Simulation summary

r²SCAN+rVV10 gives tetragonal FePt(100)/monoclinic SrAl4O7(001), fit 3 a shortest interatomic distance across the interface of 1.94 angstrom and a dipole potential step across the interface of -0.897 eV.
r²SCAN+rVV10 gives tetragonal Pd4S(100)/orthorhombic BeAl2O4(101) a shortest interatomic distance across the interface of 2.17 angstrom and a dipole potential step across the interface of 0.385 eV.
r²SCAN+rVV10 predicts that hexagonal Mg(0001)/orthorhombic LaYO3(100) has a shortest interatomic distance across the interface of 2.01 angstrom and a dipole potential step across the interface of 1.81 eV.
r²SCAN+rVV10 gives Fm-3m PbS(110) on Pn-3m Cu2O(110) a shortest interatomic distance across the interface of 2.12 angstrom.
r²SCAN+rVV10 predicts that P-421c Pd4Se(100) on Fm-3m Li2S(110) has a shortest interatomic distance across the interface of 2.39 angstrom.
r²SCAN+rVV10 gives orthorhombic Bi2GeO5(100)/cubic C(100) a shortest interatomic distance across the interface of 1.22 angstrom.
r²SCAN+rVV10 gives cubic LaPb3(110)/tetragonal Ba2ZnN2(001) a shortest interatomic distance across the interface of 2.25 angstrom.
r²SCAN+rVV10 predicts that hexagonal Ti2AlN(0001)/hexagonal BaAl2O4(0001) has a shortest interatomic distance across the interface of 2.28 angstrom and a dipole potential step across the interface of 2.28 eV.
r²SCAN+rVV10 gives P63mc ZnO(0001)A on P-6c2 BaTiSi3O9(0001) a shortest interatomic distance across the interface of 1.55 angstrom and a dipole potential step across the interface of 0.17 eV.
r²SCAN+rVV10 gives I41md TaAs(001) on Pm-3n Nb3Pt(100) a shortest interatomic distance across the interface of 2.50 angstrom and a contact potential difference of -0.0995 eV.
r²SCAN+rVV10 predicts that cubic YZn(100)/rhombohedral NaHoS2(10-14) has a shortest interatomic distance across the interface of 2.77 angstrom and a dipole potential step across the interface of 0.35 eV.
r²SCAN+rVV10 predicts that Cmcm TaB(001) on P42/mbc SeO2(100) has a shortest interatomic distance across the interface of 2.01 angstrom and a dipole potential step across the interface of -2.59 eV.